Computed values

MgZn8GeF20 (C2/m); HSE06 hybrid DFT; ΔEf -2.55 eV/atom